- P6₃mc MgTe (101̄0)/F4̄3m BP (110) stack: r2SCAN+rVV10 with HSE06 band edges valence offset (film less substrate) -0.22 eV, conduction offset (film less substrate) 0.94 eV
- rhombohedral Sc₈CN₃ in R3̄m: r²SCAN electron phonon coupling lambda 0.27, three lowest branches share of lambda 9 %, superconducting temperature 0.00 K, superconducting temperature anisotropic 0.00 K, Sommerfeld coefficient with phonon enhancement 20 mJ/(K² mol of formula units), states of both spins at Fermi level 0.57 per eV per atom
- tetragonal CoNi₄Ga₅ in P4/mmm: r2SCAN + SOC orbital moments (spins along c, Co) 0.026 μB
- tetragonal Hf₂GaSb₃ in P4̄m2: r²SCAN interband ε2 (3 eV) 19, interband ε2 (5 eV) 16
- monoclinic La₅ScAs₂S in Cm: r²SCAN density of states within about 0.4 eV of the Fermi level 1.014 states/eV per atom, shear modulus (Hill average) 22.01 GPa, Young's modulus (Hill average) 57.05 GPa, energy of mixing from Sc6As2S and La6As2S in the C2/m structure 50.63 meV/atom, Poisson's ratio (Hill average) 0.296, longitudinal speed of sound in a polycrystal 3.609 km/s
- orthorhombic ordered Cs₀.₇₅K₀.₂₅I in Cmmm: HSE06 theoretical least direct gap 4.91 eV, theoretical band gap with spin-orbit coupling 4.57 eV, theoretical least direct gap with spin-orbit coupling 4.57 eV
- Ba4S3Cl in Cmmm, (130) surface: r²SCAN surface energy 0.58 J/m²
- Cu-MOF-74 (C₈H₂Cu₂O₆): r2SCAN+rVV10 mean Bader charge (Cu) 1.22 e, mean Bader charge (H) 0.10 e, mean Bader charge (C) 0.57 e, mean Bader charge (O) -1.20 e
- monoclinic ordered LaP₀.₈Sb₀.₂ in C2/m, (100) facet, slab thickness = 12.4 Å: r²SCAN density of states within about 0.2 eV of the Fermi level 0.177 states/eV per atom
- Ga4Al3 in C2/m: r²SCAN width of hyperbolic range 0.00 eV, mean interband ε2 from 800 to 2500 nm 113
- Ge6SnSe8 in R-3: rev-vdW-DF2 theoretical band gap 0.29 eV
- trigonal Mo₂Re₂H₃ in P3̄m1: r²SCAN volume 9.4 Å³ per atom
- Ga₀.₅Fe₀.₅N in F4̄3m, random mixed crystal: r²SCAN energy of formation -0.33 eV per atom
- Heusler Co₂FeGe in Fm3̄m: r²SCAN density 8.82 g/cm³, energy above competing phases -23 meV/atom, cohesive energy 4.70 eV/atom, states at Fermi level 0.15 per eV per atom
- monoclinic Cu₂Au₃Zn₄ in C2/m: r²SCAN colour CIELAB (L*) 86, colour CIELAB (a*) 0.00, colour CIELAB (b*) 5, colour CIELAB (C*) 5
- Ba(PF6)F in P-1, (010) surface, ending in half a plane of F over F: r²SCAN surface energy 0.18 J/m²
- V3O4F2 in C2/m: r2SCAN+U shifted to the HSE06 gap refractive index at long wavelengths 2.37, electronic permittivity 5.60, refractive index at 589 nm 3.10, birefringence at long wavelengths 0.472, birefringence at 589 nm 1.333, onset of direct absorption at 1 per μm 2.03 eV
- Heusler Ru₂MnGa: r²SCAN electrons per atom (filled shells, Ru 4d) 7.4, band centre from the Fermi level (filled shells, Ru 4d) -2.49 eV, electrons per atom (filled shells, Mn 3d) 5.5, band centre from the Fermi level (filled shells, Mn 3d) -2.70 eV, electrons per atom (filled shells, Ga 4s) 1.1, band centre from the Fermi level (filled shells, Ga 4s) -7.24 eV
- interface between Pd₃P and SiGe (001): r²SCAN interface energy 0.23 J/m²
- MgScInZn in Pmmm: GGA-PBEsol Poisson's ratio (Hill average) 0.286, longitudinal speed of sound in a polycrystal 4.575 km/s, transverse speed of sound in a polycrystal 2.506 km/s, elastic Debye temperature 309.0 K
- orthorhombic ordered Cd₀.₄Zn₀.₆Se₀.₈Te₀.₂ in Imm2, lattice parameters set to Mg₂Zn₃Se₄Te values: GGA-PBEsol (remark: without LO-TO splitting) top optical phonon 224 cm⁻¹
- triclinic C₁₁H₁₂F₆ in P1̄: HSE06 theoretical least direct gap 4.89 eV, theoretical band gap with spin-orbit coupling 4.75 eV
- Pn-3m Cu2O(110) on Fm-3m MgO(100): r2SCAN+rVV10 work of separation 0.93 J/m², shortest distance across 2.03 Å, interface dipole 0.73 eV
- tetragonal Ru₂CuAl₃ in P4/mmm, neutral O interstitial defect (Oᵢ), 24-atom host supercell, chemical potentials taken from the elemental phases: LDA (remark: doubtful: it includes the strain energy of another functional's geometry) defect formation energy -2.82 eV